Within DFT (r2SCAN), Ca2InAl (Amm2) is found to have a PDOS(E_F) of calcium 3d orbitals per eV per atom of Ca of 0.32, a PDOS(E_F) of indium 5s orbitals per eV per atom of In of 0.027, a PDOS(E_F) of indium 5p orbitals per eV per atom of In of 0.39 and a PDOS(E_F) of aluminum 3p orbitals per eV per atom of Al of 0.44.
NbFe3 (R-3m) was studied in DFT (r2SCAN), where its PDOS(E_F) of niobium 4d orbitals per eV per atom of Nb equals 1.39 and its PDOS(E_F) of iron 3d orbitals per eV per atom of Fe equals 0.78.
Ca2Ni4Sb3As (P-4m2) was studied in DFT (r2SCAN), where its PDOS(E_F) of calcium 3d orbitals per eV per atom of Ca equals 0.28, its PDOS(E_F) of nickel 3d orbitals per eV per atom of Ni equals 0.62, its PDOS(E_F) of antimony 5s orbitals per eV per atom of Sb equals 0.040, its PDOS(E_F) of antimony 5p orbitals per eV per atom of Sb equals 0.41, its PDOS(E_F) of arsenic 4s orbitals per eV per atom of As equals 0.077 and its PDOS(E_F) of arsenic 4p orbitals per eV per atom of As equals 0.31.
CrSn4Se8 (R-3m) was studied in r2SCAN+rVV10, where its PDOS(E_F) of chromium 3d orbitals per eV per atom of Cr equals 0.91, its PDOS(E_F) of tin 5s orbitals per eV per atom of Sn equals 0.18, its PDOS(E_F) of tin 5p orbitals per eV per atom of Sn equals 0.092 and its PDOS(E_F) of selenium 4p orbitals per eV per atom of Se equals 0.19.
Rh5Ir3 (Pmm2) was studied in DFT (r2SCAN), where its PDOS(E_F) of rhodium 4d orbitals per eV per atom of Rh equals 1.15 and its PDOS(E_F) of iridium 5d orbitals per eV per atom of Ir equals 0.85.
Within DFT (r2SCAN), EuAg4In8 (I4/mmm) is found to have a PDOS(E_F) of europium 5d orbitals per eV per atom of Eu of 0.35, a PDOS(E_F) of europium 4f orbitals per eV per atom of Eu of 0.26, a PDOS(E_F) of silver 4d orbitals per eV per atom of Ag of 0.047, a PDOS(E_F) of indium 5s orbitals per eV per atom of In of 0.11 and a PDOS(E_F) of indium 5p orbitals per eV per atom of In of 0.24.
Ba3Pt2Bi3 (Cmcm) was studied in r2SCAN+rVV10, where its PDOS(E_F) of barium 5d orbitals per eV per atom of Ba equals 0.26, its PDOS(E_F) of platinum 5d orbitals per eV per atom of Pt equals 0.32, its PDOS(E_F) of bismuth 6s orbitals per eV per atom of Bi equals 0.026 and its PDOS(E_F) of bismuth 6p orbitals per eV per atom of Bi equals 0.41.
Within DFT (r2SCAN), Li2CaSi (Pmmn) is found to have a PDOS(E_F) of calcium 3d orbitals per eV per atom of Ca of 0.091 and a PDOS(E_F) of silicon 3p orbitals per eV per atom of Si of 0.26.
Within DFT (r2SCAN), Bi2CdNpO8 (Cmmm) is found to have a PDOS(E_F) of bismuth 6s orbitals per eV per atom of Bi of 0.18, a PDOS(E_F) of bismuth 6p orbitals per eV per atom of Bi of 0.008, a PDOS(E_F) of cadmium 4d orbitals per eV per atom of Cd of 0.003, a PDOS(E_F) of neptunium 6d orbitals per eV per atom of Np of 0.026, a PDOS(E_F) of neptunium 5f orbitals per eV per atom of Np of 0.33 and a PDOS(E_F) of oxygen 2p orbitals per eV per atom of O of 0.11.
Within DFT (r2SCAN), Mn2Ge (P-62m) is found to have a PDOS(E_F) of manganese 3d orbitals per eV per atom of Mn of 0.53, a PDOS(E_F) of germanium 4s orbitals per eV per atom of Ge of 0.023 and a PDOS(E_F) of germanium 4p orbitals per eV per atom of Ge of 0.12.
Within r2SCAN+rVV10, antiperovskite Ba3SnO is found to have a PDOS(E_F) of barium 5d orbitals per eV per atom of Ba of 0.029, a PDOS(E_F) of tin 5s orbitals per eV per atom of Sn of 0.00, a PDOS(E_F) of tin 5p orbitals per eV per atom of Sn of 0.021 and a PDOS(E_F) of oxygen 2p orbitals per eV per atom of O of 0.00.
Ge2SbS3 (P21/m) was studied in r2SCAN+rVV10, where its PDOS(E_F) of germanium 4s orbitals per eV per atom of Ge equals 0.11, its PDOS(E_F) of germanium 4p orbitals per eV per atom of Ge equals 0.088, its PDOS(E_F) of antimony 5s orbitals per eV per atom of Sb equals 0.019, its PDOS(E_F) of antimony 5p orbitals per eV per atom of Sb equals 0.31 and its PDOS(E_F) of sulfur 3p orbitals per eV per atom of S equals 0.17.